First-principles data

Calculations on Cl6 Te1 Zn4 [No. 146] with r²SCAN+rVV10 yield a maximum Brillouin figure of merit n⁷p²/(ρv) of 499.8 10⁻⁹ m² s/kg, a pressure derivative of the average refractive index (dn/dP) of 42.25 10⁻³ per GPa, a maximum stress-optic coefficient of 41.3 per TPa and a largest longitudinal-mode acousto-optic figure of merit of 41.19 10⁻¹⁵ s³/kg.
Calculations on LiSb3O4Cl2 [Amm2] with r²SCAN+rVV10 yield a maximum Brillouin figure of merit n⁷p²/(ρv) of 508.8 10⁻⁹ m² s/kg, a pressure derivative of the average refractive index (dn/dP) of 13.19 10⁻³ per GPa, a maximum stress-optic coefficient of 20.1 per TPa and a largest longitudinal-mode acousto-optic figure of merit of 15 10⁻¹⁵ s³/kg.